| crystal | symmetry | system | method | effective mass of electrons [m₀] |
|---|---|---|---|---|
| La$_{2}$BaGe$_{2}$S$_{8}$ | No. 9 | - | r2SCAN+rVV10 | 1.50 |
| NbCuO$_{3}$ | No. 167 | - | r²SCAN | 0.60 |
| BiCsSTe | No. 160 | - | HSE | 0.19 |
| Ta$_{3}$Pr$_{2}$O$_{8}$Se$_{2}$ | No. 58 | - | r²SCAN | 3.40 |
| Ba2Ce2O5 | C2/m | - | r2SCAN+U | 0.81 |
| strontium dioxide | No. 139 | external pressure of 6 GPa | GGA-PBEsol | 0.57 |
| BaZnOTe | P3m1 | - | r²SCAN | 0.18 |
| C9H9N3O6RbS2V | P-1 | - | r2SCAN+rVV10 | 29.00 |
| Cs$_{2}$O$_{8}$IBr | No. 119 | - | GGA-PBEsol | 0.76 |
| Al$_{3}$As$_{2}$Sb | No. 156 | - | SCAN | 0.33 |
| Ag$_{5}$NaF$_{8}$ | No. 5 | - | r²SCAN | 9.20 |
| InBiGeO$_{5}$ | No. 15 | - | r²SCAN | 1.10 |